Simulation summary

At the HISS level, ScMnCuPt (F-43m) shows a mean atomic volume of 16.3 Å3/atom.